Q: What does r²SCAN shifted to the HSE06 gap give for Cs2KPbF8 in P2/m?
A: The refractive index at long wavelengths is 1.48, the electronic permittivity is 2.20, the refractive index at 589 nm is 1.50, the birefringence at long wavelengths is 0.111, the birefringence at 589 nm is 0.131 and the Abbe number is 37.

Task: estimate the r²SCAN+U shifted to the HSE06 gap result for Li2MgFeF6 in P1.
Answer: refractive index at long wavelengths 1.44, electronic permittivity 2.06, refractive index at 589 nm 1.44, birefringence at long wavelengths 0.003, birefringence at 589 nm 0.003 and Abbe number 92

Q: What does r²SCAN shifted to the HSE06 gap give for CsRuIO6 in P312?
A: The refractive index at long wavelengths is 2.08, the electronic permittivity is 4.35, the refractive index at 589 nm is 2.72, the birefringence at long wavelengths is 0.363, the birefringence at 589 nm is 1.217 and the onset of direct absorption at 1 per μm is 2.04 eV.

Q: What does r²SCAN+rVV10 shifted to the HSE06 gap give for Sr8P5F in I-4?
A: The refractive index at long wavelengths is 2.62, the electronic permittivity is 6.85, the refractive index at 589 nm is 3.09, the birefringence at long wavelengths is 0.086, the birefringence at 589 nm is 0.309 and the onset of direct absorption at 1 per μm is 1.98 eV.